Calculated properties

TlCr2RhO8 (P-3m1) | r2SCAN shifted to the HSE06 gap | refractive index at long wavelengths: 2.43 | electronic permittivity: 5.89 | refractive index at 589 nm: 2.74 | birefringence at long wavelengths: 0.203 | birefringence at 589 nm: 0.437 | onset of direct absorption at 1 per μm: 2.63 eV